DFT results

Pb10Mg2Te5Se6S (I4mm) | PET-OMat-S (machine-learned potential) | unit cell volume (48 atoms): 1486 Å³
CuAlTe2 (I-42d) | TM | unit cell volume: 426.7 Å³ | number of atoms in the cell: 16
HfZrTi2Si4 (Pm) | PBE | unit cell volume: 130.4 Å³ | number of formula units Z: 1
BaSrAg2Sb2Se6 (Pm) | PET-OMat-S+D3(BJ) (machine-learned potential) | unit cell volume: 315.4 Å³ | number of formula units Z: 1 | volume per atom: 26.28 Å³
Ag2FI (R-3m) | PET-MAD-S 1.6 (machine-learned potential) (remark: doubtful: it relaxed to a cell whose proportions differ from the given one's by over 8%) | unit cell volume (hexagonal axes): 246.0 Å³ | number of atoms in the cell: 12
Al2Ga2PAs2Sb (P1) | r2SCAN | unit cell volume: 189.0 Å³ | number of atoms in the cell: 8
Hf4PdPtNi2Si4 (Pm) | r²SCAN-L | unit cell volume: 207.4 Å³ | number of atoms in the cell: 12
Hf2CTe2 (I4/mmm) | r²SCAN+D3(BJ) | unit cell volume (10 atoms): 257.6 Å³
Ta3N4 (I4/mmm) | r2SCAN | unit cell volume (14 atoms): 156.1 Å³
C14 ZrAl2 (P63/mmc) | r2SCAN | unit cell volume (12 atoms): 211.0 Å³
FeCuGa2 (P4/mmm) | PBEsol | unit cell volume: 49.52 Å³ | number of formula units Z: 1 | volume per atom: 12.38 Å³
Ag2HfSO6 (Fm-3m) | HSE06 | unit cell volume (Z = 4): 414.5 Å³
Ca6ZrS8 (Fm-3m) | PET-OMat-S (machine-learned potential) | unit cell volume (Z = 4): 1463 Å³
Ca3BN3 (P4/mmm) | r2SCAN | unit cell volume (7 atoms): 102.1 Å³
ZrMn6GaSi5 (P-6m2) | HSE06 (remark: doubtful) | unit cell volume: 198.2 Å³ | number of atoms in the cell: 13
CaCuP2O7 (P-1) | r2SCAN | unit cell volume: 254.5 Å³ | number of formula units Z: 2
PtNiCuAl3 (P4mm) | r2SCAN | unit cell volume: 78.14 Å³ | number of atoms in the cell: 6
Mg2CdZn5Te8 (R3m) | PET-OMat-S (machine-learned potential) | unit cell volume (hexagonal axes): 1517 Å³ | number of atoms in the cell: 48
Ti6ZnIn (Pm-3) | r2SCAN | unit cell volume (Z = 1): 136.4 Å³ | volume per atom: 17.05 Å³
LiAgGa2Te4 (I-4) | PET-OMat-S (machine-learned potential) | unit cell volume: 498.7 Å³ | number of atoms in the cell: 16
La2Pd9Ag (P4/mmm) | r2SCAN | unit cell volume (12 atoms): 210.8 Å³ | volume per atom: 17.57 Å³
Ge2As2S2Te3 (Cm) | PBE | unit cell volume: 502.5 Å³ | number of atoms in the cell: 18
ZnPbAsSb (Cc) | r2SCAN | unit cell volume: 475.0 Å³ | number of formula units Z: 4
Co(HF2)F (C2/c) | r2SCAN | unit cell volume (20 atoms): 220.0 Å³
MgZnW2O8 (P2) | PBE | unit cell volume: 137.1 Å³ | number of atoms in the cell: 12 | volume per atom: 11.42 Å³
Ho2HgO4 (C2/m) | r2SCAN | unit cell volume (Z = 4): 407.7 Å³ | volume per atom: 14.56 Å³
monoclinic sodium yttrium chloride | r2SCAN | unit cell volume: 500.6 Å³ | number of atoms in the cell: 20
Ni5InP (P4/mmm) | SevenNet-l3i5 (machine-learned potential) | unit cell volume (Z = 1): 87.21 Å³
ordered Sr0.25Ca0.75S (P4/mmm) | LDA | unit cell volume: 182.3 Å³ | number of atoms in the cell: 8
ordered PbS0.6Se0.4 (Imm2) | MACE-MPA-0 (machine-learned potential) | unit cell volume: 570.7 Å³ | number of atoms in the cell: 20
Pt3Bi2Sb (Cmcm) | r2SCAN | unit cell volume: 534.5 Å³ | number of formula units Z: 4
LiMn2S4 (Fd-3m) | MACE-MPA-0 (machine-learned potential) | unit cell volume (Z = 8): 980.7 Å³